Calculated properties

Q: What does r²SCAN give for Ca2NBr (calcium nitride bromide) (R-3m, #166)?
A: The average Bader charge of Ca is 1.44 e, the average Bader charge of N is -2.04 e and the average Bader charge of Br is -0.85 e.

Task: estimate the r²SCAN result for LiAtO3 (P63).
Answer: average Bader charge of Li 0.90 e, average Bader charge of At 2.75 e and average Bader charge of O -1.22 e

Task: estimate the r²SCAN+U result for KLiPu2O4 (Cmcm, #63).
Answer: average Bader charge of K 0.83 e, average Bader charge of Li 0.88 e, average Bader charge of Pu 1.99 e and average Bader charge of O -1.42 e

Q: What does r²SCAN give for Hf2Co4P3 (P-62m, #189)?
A: The average Bader charge of Hf is 1.77 e, the average Bader charge of Co is -0.15 e and the average Bader charge of P is -0.99 e.

Q: What does r²SCAN give for HfTaC2 (R-3m, #166)?
A: The average Bader charge of Hf is 2.03 e, the average Bader charge of Ta is 2.04 e and the average Bader charge of C is -2.04 e.

Q: What does r²SCAN give for Co3InSn5 (C2/m)?
A: The average Bader charge of Co is -0.51 e, the average Bader charge of In is 0.33 e and the average Bader charge of Sn is 0.24 e.

Task: estimate the r²SCAN result for Cm4Se7S (P1, #1).
Answer: mean net atomic charge of curium from Bader analysis 1.79 e, average Bader charge of Se -0.84 e and average Bader charge of S -1.26 e

Task: estimate the r²SCAN result for Sr2ScNi9 (R-3m, #166).
Answer: average Bader charge of Sr 1.16 e, average Bader charge of Sc 1.67 e and average Bader charge of Ni -0.44 e

Task: estimate the r²SCAN result for Ti2TaRh3 (P4/mmm, #123).
Answer: average Bader charge of Ti 1.44 e, average Bader charge of Ta 1.06 e and average Bader charge of Rh -1.32 e

Task: estimate the r²SCAN result for YAg3 (I4/mmm, #139).
Answer: average Bader charge of Y 1.72 e and average Bader charge of Ag -0.57 e

Task: estimate the r²SCAN result for La2AgAl3Ge4 (P-4m2).
Answer: average Bader charge of La 1.53 e, average Bader charge of Ag -0.37 e, average Bader charge of Al 1.32 e and average Bader charge of Ge -1.66 e

Task: estimate the r²SCAN+U result for LaNiO3 (I4/mcm, #140).
Answer: average Bader charge of La 2.17 e, average Bader charge of Ni 1.45 e and average Bader charge of O -1.21 e

Task: estimate the r²SCAN+rVV10 result for TlAgTeBr6 (P312, #149).
Answer: average Bader charge of Tl 0.72 e, average Bader charge of Ag 0.54 e, average Bader charge of Te 1.43 e and average Bader charge of Br -0.45 e

Task: estimate the r²SCAN+rVV10 result for Sr2ICl3 (Amm2, #38).
Answer: average Bader charge of Sr 1.62 e, average Bader charge of I -0.76 e and average Bader charge of Cl -0.83 e

Q: What does r²SCAN give for HfVN (P4/nmm, #129)?
A: The average Bader charge of Hf is 1.90 e, the average Bader charge of V is 0.02 e and the average Bader charge of N is -1.92 e.

Q: What does r²SCAN give for Sr2Rh4Bi3 (Cmce, #64)?
A: The average Bader charge of Sr is 1.34 e, the average Bader charge of Rh is -0.70 e and the average Bader charge of Bi is 0.04 e.

Task: estimate the r²SCAN result for Sr2Mg4Sn3Bi (P-4m2, #115).
Answer: average Bader charge of Sr 1.41 e, average Bader charge of Mg 1.46 e, average Bader charge of Sn -2.40 e and average Bader charge of Bi -1.46 e

Task: estimate the r²SCAN result for Ti4C2BiS (P-6m2, #187).
Answer: average Bader charge of Ti 1.57 e, average Bader charge of C -2.09 e, average Bader charge of Bi -0.78 e and average Bader charge of S -1.30 e

Q: What does r²SCAN+rVV10 give for Ta2W2O11 (R-3m, #166)?
A: The average Bader charge of Ta is 3.12 e, the average Bader charge of W is 3.01 e and the average Bader charge of O is -1.12 e.

Q: What does r²SCAN give for LaAg4Al (Cmmm, #65)?
A: The average Bader charge of La is 1.56 e, the average Bader charge of Ag is -0.61 e and the average Bader charge of Al is 0.87 e.

Task: estimate the r²SCAN result for RhSn4 (I4_1/acd, #142).
Answer: average Bader charge of Rh -0.95 e and average Bader charge of Sn 0.24 e

Task: estimate the r²SCAN+rVV10 result for AgP15 (P-1, #2).
Answer: average Bader charge of Ag 0.26 e and average Bader charge of P -0.02 e

Q: What does r²SCAN give for Y6ScZn2 (C2/m)?
A: The average Bader charge of Y is 0.52 e, the average Bader charge of Sc is 1.13 e and the average Bader charge of Zn is -1.94 e.

Q: What does r²SCAN+rVV10 give for In2Po3 (Imm2, #44)?
A: The average Bader charge of In is 0.61 e and the average Bader charge of Po is -0.41 e.